Computed values

r2SCAN meta-GGA predicts that Y5AgZn2 (I4/mcm) has a width of hyperbolic range of 0.00 eV and a mean interband ε2 from 800 to 2500 nm of 46.

r2SCAN+rVV10 gives Sr2RhIrSi2 (P-4m2) a mean Bader basin volume (Sr) of 25.3 Å³, a mean Bader basin volume (Rh) of 19.3 Å³, a mean Bader basin volume (Ir) of 23.5 Å³ and a mean Bader basin volume (Si) of 26.0 Å³.

r2SCAN+rVV10 gives GaInCu2Te4 (#82) (at 300 K) a frequency below which heat is carried in 100 nm grains (50%) of 43 cm-1 and a frequency below which heat is carried in 100 nm grains (90%) of 89 cm-1.

r2SCAN with HSE06 band edges predicts that H_i in TiGeO4 (#14) (in the growth that favours it most) (remark: further charges may be stable) has a formation energy with Fermi level at valence band top (charge +1) of -1.78 eV and a formation energy with Fermi level at valence band top (charge 0) of 1.25 eV.